Simulation summary

monoclinic Ti2Pt2S3Se5 (No. 6) / rev-vdW-DF2 / unit cell volume 246.6 Å³ / number of formula units Z 1